At the r2SCAN+U level, Li2CoO3 in Fddd shows an energy by which the lowest altermagnetic ordering is favored over its best non-AM competitor of -4.7 meV per magnetic atom.